DFT results

When ordered Si0.5Ge0.25Sn0.25 in P-4m2, tetragonal is calculated with r2SCAN meta-GGA, the computed electronic band gap is 0.41 eV.
We ran r2SCAN meta-GGA on Sc2TiVC4 in Pmmn, orthorhombic and found that its ΔEf is -0.70 eV atom⁻¹.
We ran PET-OMAD-S (machine-learned potential) on ScYN2 in R3m, rhombohedral (remark: without LO-TO splitting) and found that its highest-frequency Γ mode without LO–TO splitting is 588 cm⁻¹.
When BaSr2Ge3O9 in P4/mmm is calculated with DFT-LDA, the computed electronic band gap is 0.00 eV.
We ran DFT-LDA on Pb3SiO8 in Immm, orthorhombic (remark: doubtful: it includes the strain energy of another functional's geometry) and found that its mixing enthalpy with respect to P42/mnm PbO2 and P42/mnm SiO2 is 117.8 meV atom⁻¹.
We ran PET-OMAD-S (machine-learned potential) on Ag11CuSn4 in Fmm2, orthorhombic ((010) in-plane biaxial strain of -3%) and found that its V/N is 17.5 A^3/atom.
When RuAgRh2 in P3m1, trigonal is calculated with r2SCAN meta-GGA, the (ρλ)_avg over directions is 6.527 10⁻¹⁶ Ω m², the resistivity–mean free path product in the basal plane is 5.483 10⁻¹⁶ Ω m², the c-axis resistivity scaling figure of merit (ρ0λ) is 10.53 10⁻¹⁶ Ω m², the ν_VRH is 0.343, the longitudinal acoustic velocity (polycrystalline average) is 5.198 km s⁻¹ and the transverse sound velocity vt of the polycrystalline aggregate is 2.542 km s⁻¹.
When NiCr2O7 in P21 is calculated with r2SCAN+U, the calculated density is 3.05 g/cc and the decomposition energy ΔEd (compound minus competing phases) is 33 meV atom⁻¹.
When PbS3O6 in C2, monoclinic is calculated with DFT (PBE), the total magnetic moment per atom is 0.00 Bohr magnetons per atom.
We ran r2SCAN+rVV10 on HfGe5N4O6 in Cm, monoclinic (remark: doubtful: the cell and its end members may not have kept one structure) and found that its mixing enthalpy with respect to Cmcm Hf3N2O3 and Cmcm Ge3N2O3 is 70.43 meV atom⁻¹.
When InGaSe2S in Cc is calculated with r2SCAN meta-GGA, the calculated density is 4.67 g/cc, the decomposition energy ΔEd (compound minus competing phases) is 24 meV atom⁻¹ and the cohesive energy is 3.36 eV atom⁻¹.
We ran r2SCAN+rVV10 on CsYTe2 in R3m, rhombohedral and found that its dimensionless Fröhlich parameter α (electrons) is 1.67, its Eb of the large electron polaron is 34.0 meV, its average LO phonon energy is 20 meV and its ε_static (polaron model input) is 11.2.